DFT results

When rhombohedral Sc3CrHf3N8 in R-3m is calculated with DFT (r2SCAN) (remark: another spin order may be lower), the magnetic moment per formula unit is 2.73 μB. When orthorhombic CoPd5Ge2Si in Amm2 is calculated with DFT (r2SCAN), the net moment is 0.00 μB/formula unit. We ran DFT (r2SCAN) on cubic EuRh2 in Fd-3m and found that its total magnetic moment is 6.32 μB per formula unit. When orthorhombic Co3Be5 in Cmmm is calculated with DFT (r2SCAN), the magnetic moment is 0.00 μB per formula unit. When orthorhombic LaCu5In in Pnnm is calculated with DFT (r2SCAN), the net magnetic moment is 0.00 μB/formula unit. When cubic Tl2PdCl6 in Fm-3m is calculated with r2SCAN+rVV10, the total spin moment per formula unit is 0.00 μB. When monoclinic Cr2VSe4 in C2/m is calculated with DFT (r2SCAN), the net magnetic moment is 0.00 μB per formula unit. When monoclinic Rb3Y2PuO6 in C2/m is calculated with DFT (r2SCAN), the magnetic moment is 0.00 μB/formula unit. When triclinic Cu14MgO16 in P1 is calculated with r2SCAN+U+rVV10, the total magnetic moment is 0.00 μB/formula unit. When tetragonal Eu2SnTiO6 in P4/mmm is calculated with DFT (r2SCAN) (remark: another spin order may be lower), the total spin moment is 13.81 μB/formula unit. When cubic La4IrIn6Ga6 in Im-3m is calculated with DFT (r2SCAN), the magnetic moment is 0.00 μB per formula unit. We ran DFT (r2SCAN) on Ba2CoOsO6 in I4/mmm (remark: not the ground state) and found that its magnetic moment is 5.05 μB per formula unit. When monoclinic Y2ZrGeSe6 in Cm is calculated with r2SCAN+rVV10, the total spin moment is 0.00 μB/formula unit. When cubic Ti3Si in Fm-3m is calculated with DFT (LDA) (remark: doubtful: the smearing may have much effect on the result; another spin order may be lower), the net magnetic moment is 0.67 μB per formula unit. When cubic LiTaIrAl in F-43m is calculated with hybrid DFT (HSE06), the M_tot is 0.00 μB per formula unit. We ran DFT (PBE) on tetragonal CdCuCl4 in I-4 (remark: another spin order may be lower) and found that its total magnetic moment is 0.98 μB per formula unit.